With r2SCAN+rVV10, we obtain for francium astatide (FrAt) (space group Pm-3m, cubic) a calculated direct band gap of 3.26 eV. With HSE06, we obtain for caesium hexafluorozirconate (Cs2ZrF6) (space group Fm-3m, cubic) a calculated direct band gap of 9.40 eV.